Calculated properties

Q: What does r²SCAN+SOC give for Zr<sub>2</sub>InAs (R3m)?
A: The unit-cell volume (hexagonal axes) is 270.0 Å³ and the number of atoms in the cell is 12.

Q: What does r²SCAN give for WMoC (P3m1)?
A: The unit cell volume is 37.45 Å³ and the number of atoms in the cell is 3.

Task: estimate the r²SCAN result for SrPtN (P4/mmm).
Answer: conventional cell volume (Z = 1) 57.03 Å³

Task: estimate the optB88-vdW result for SnS<sub>2</sub> (Fd-3m).
Answer: cell volume 1147 Å³ and number of atoms in the cell 48

Task: estimate the SevenNet-l3i5 (machine-learned potential) result for ZnLa<sub>2</sub>TiO<sub>6</sub> (R-3).
Answer: unit cell volume (hexagonal axes, 30 atoms) 378.7 Å³ and volume per atom 12.62 Å³

Task: estimate the r²SCAN+SOC result for Rb<sub>4</sub>Na<sub>2</sub>PAs (P-6m2).
Answer: unit cell volume (8 atoms) 279.2 Å³ and volume per atom 34.90 Å³

Task: estimate the DFT-LDA result for MgCd<sub>2</sub>C<sub>3</sub>N<sub>6</sub> (C2/m).
Answer: cell volume V (Z = 2) 285.7 Å³

Task: estimate the GGA-PBEsol result for NaCa<sub>2</sub>AlS<sub>4</sub> (I-42m).
Answer: unit-cell volume (Z = 2) 398.6 Å³

Task: estimate the PET-MAD-S 1.6 (machine-learned potential) result for Pt<sub>2</sub>Hg<sub>3</sub>Sn (R3m).
Answer: unit cell volume (hexagonal axes) 405.0 Å³ and number of atoms in the cell 18

Task: estimate the r²SCAN+rVV10 result for Cs<sub>2</sub>NaVO<sub>4</sub> (P2<sub>1</sub>/m).
Answer: volume of the unit cell 301.9 Å³ and number of formula units Z 2

Q: What does GGA-PBEsol give for YSc<sub>4</sub>GaN<sub>6</sub> (P2/m)?
A: The cell volume (Z = 1) is 138.0 Å³.

Task: estimate the GGA-PBEsol result for RuSi (Pnma).
Answer: cell volume V 106.2 Å³ and number of formula units Z 4

Q: What does r²SCAN give for La<sub>2</sub>RhGa (P4/mmm)?
A: The conventional cell volume is 99.04 Å³, the number of formula units Z is 1 and the volume per atom is 24.76 Å³.

Q: What does GGA-PBEsol give for Al<sub>4</sub>As<sub>3</sub>P (Pm-3m)?
A: The unit cell volume is 140.6 Å³ and the number of formula units Z is 1.

Q: What does r²SCAN+U+rVV10 give for NaNi<sub>2</sub>CoO<sub>6</sub> (P2/m)?
A: The cell volume (Z = 4) is 433.2 Å³.

Task: estimate the GGA-PBEsol result for OsRuRh<sub>8</sub> (P2/m).
Answer: cell volume V (Z = 1) 135.3 Å³

Task: estimate the GGA-PBEsol result for SrTa<sub>2</sub>As<sub>2</sub>O<sub>11</sub> (Cm).
Answer: volume of the conventional unit cell 471.3 Å³, number of formula units Z 2 and volume per atom 14.73 Å³

Task: estimate the GGA-PBE result for body-centered cubic Ba.
Answer: cell volume (2 atoms) 126.2 Å³

Task: estimate the r²SCAN result for Ca<sub>3</sub>Cu<sub>2</sub> (Immm).
Answer: unit cell volume 273.3 Å³ and number of formula units Z 2

Task: estimate the PET-OMAD-S (machine-learned potential) result for Hf<sub>4</sub>CN<sub>3</sub> (Pm-3m).
Answer: unit-cell volume (Z = 1) 92.55 Å³ and volume per atom 11.57 Å³

Q: What does r²SCAN give for LaFe3Si2 (P6/mmm)?
A: The cell volume (Z = 1) is 92.94 Å³ and the volume per atom is 15.49 Å³.

Task: estimate the r²SCAN result for Ca<sub>2</sub>ZnGe<sub>3</sub> (P6/mmm).
Answer: unit cell volume 265.0 Å³, number of formula units Z 2 and volume per atom 22.08 Å³

Q: What does optB88-vdW give for LaIrGe<sub>3</sub> (I4mm)?
A: The cell volume is 210.1 Å³ and the number of atoms in the cell is 10.

Task: estimate the WC result for NaBiSeTe (R3m).
Answer: cell volume (hexagonal axes, Z = 3) 350.4 Å³

Q: What does MEAM (force field) give for Fe<sub>5</sub>Ni (R-3m)?
A: The cell volume (hexagonal axes, 18 atoms) is 244.4 Å³ and the volume per atom is 13.58 Å³.

Task: estimate the GGA-PBEsol result for MgZnO2 (P3m1).
Answer: unit cell volume (4 atoms) 47.28 Å³

Task: estimate the PET-OMat-S (machine-learned potential) result for MnCu2Ga (Fm-3m).
Answer: unit cell volume (Z = 4) 209.8 Å³ and volume per atom 13.11 Å³

Task: estimate the optPBE-vdW result for CaCo2SiGe (I4mm).
Answer: conventional cell volume (10 atoms) 157.9 Å³

Q: What does r²SCAN give for Li<sub>2</sub>PtGe<sub>2</sub>Si (Cmcm)?
A: The volume of the conventional unit cell is 377.5 Å³, the number of formula units Z is 4 and the volume per atom is 15.73 Å³.

Task: estimate the PET-OMAD-S (machine-learned potential) result for BeZn4Te5 (I-4m2).
Answer: cell volume V 535.7 Å³, number of formula units Z 2 and volume per atom 26.78 Å³

Task: estimate the vdW-DF-cx result for Cu<sub>4</sub>Ag<sub>4</sub>Ge (I4/mmm).
Answer: volume of the unit cell 261.9 Å³ and number of atoms in the cell 18

Task: estimate the r²SCAN+SOC result for Na<sub>2</sub>ScInI<sub>6</sub> (R3).
Answer: volume of the conventional unit cell (hexagonal axes) 1189 Å³ and number of formula units Z 3